Calculated properties

GaCsHP3O10 [C2], electron carriers / HSE06 + spin-orbit coupling / S (900 K, doping 1e+18 cm⁻³): -543 uV/K / S (900 K, doping 1e+19 cm⁻³): -346 uV/K / S (900 K, doping 1e+20 cm⁻³): -163 uV/K
Mn6CoNi [P4/mmm] / r2SCAN / B0: 116 GPa
AuRbI3 [C2/m] / r²SCAN+rVV10 / elastic stiffness constant C11: 23.8 GPa / elastic stiffness constant C12: 8.2 GPa / elastic stiffness constant C13: 13.7 GPa / elastic stiffness constant C22: 29.5 GPa / elastic stiffness constant C23: 13.0 GPa / elastic stiffness constant C33: 16.2 GPa
Mg5Pd3 [I4/mcm] / r2SCAN / Pd 4d contribution to N(EF) in states per eV per Pd atom: 0.12
In2Zn2Ca [I4/mmm] / r2SCAN / Zn–Zn nearest-neighbor distance: 2.39 Å / shortest Zn–In distance: 2.79 Å / shortest Ca–Zn distance: 3.31 Å
KSrMnCl5 [C2/c] / r²SCAN+U+rVV10 / μ_0M_s: 0.23 T
pyrochlore gadolinium ruthenate(211) surface / r2SCAN (remark: may be polar) / specific surface energy: 1.7 J m-2
Pt12PdCr3 [P4/mmm] / r2SCAN / mean atoms-in-molecules (AIM) basin volume for Cr: 9.4 Å³ / mean atoms-in-molecules (AIM) basin volume for Pd: 13.7 Å³ / mean atoms-in-molecules (AIM) basin volume for Pt: 16.4 Å³
SrSb1.5Bi0.5O6 [P-31m], random substitutional alloy / r2SCAN / formation enthalpy: -1.9 eV per atom
InZnCa6 [I4/mmm] / r2SCAN / elastic stiffness constant C11: 44.9 GPa / elastic stiffness constant C12: 10.8 GPa / elastic stiffness constant C13: 18.2 GPa / elastic stiffness constant C33: 32.9 GPa / elastic stiffness constant C44: 21.4 GPa / elastic stiffness constant C66: 19.8 GPa
IrMgF6 [R-3] / LDA (remark: doubtful: the smearing may have much effect on the result) / largest local magnetic moment (spin contribution): 0.589 Bohr magnetons
Ir3Mg3Gd2La [Amm2] / r2SCAN / N(EF): 0.46 per eV per atom